Calculated properties

We ran r2SCAN+U on Cu3Fe4(PO4)6 in P-1 and found that its electron effective mass mn* (density of states) is 10 m_0, its conduction band effective density of states Nc at 300 K is 8.4e+20 per cm³, its energy distance to the next-lowest conduction band with the same spin orientation is 0.41 eV, its effective mass of holes is 32 m_0, its hole density-of-states effective mass is 9.7 m_0 and its valence band effective density of states Nv at 300 K is 7.6e+20 per cm³.
When monoclinic AgCrF₂O₂ in #11 is calculated with r2SCAN+U, the electron effective mass mn* (density of states) is 7.7 m_0, the conduction band effective density of states Nc at 300 K is 5.4e+20 per cm³, the energy distance to the next-lowest conduction band with the same spin orientation is 0.08 eV, the effective mass of holes is 4.6 m_0, the hole density-of-states effective mass is 8.3 m_0 and the valence band effective density of states Nv at 300 K is 5.9e+20 per cm³.
We ran r2SCAN+rVV10 on Cs3Na3CdCl8 in R-3m and found that its electron effective mass mn* (density of states) is 0.51 m_0, its conduction band effective density of states Nc at 300 K is 9.2e+18 per cm³, its CB1–CB2 separation is 0.82 eV, its effective mass of holes is 9.2 m_0, its hole density-of-states effective mass is 13 m_0 and its valence band effective density of states Nv at 300 K is 1.2e+21 per cm³.
We ran r2SCAN+rVV10 on triclinic C₁₅H₁₀BrClO₃ in #2 and found that its electron effective mass mn* (density of states) is 5.4 m_0, its conduction band effective density of states Nc at 300 K is 3.1e+20 per cm³, its CB1–CB2 separation is 0.23 eV, its effective mass of holes is 8.8 m_0, its hole density-of-states effective mass is 8.1 m_0 and its valence band effective density of states Nv at 300 K is 5.7e+20 per cm³.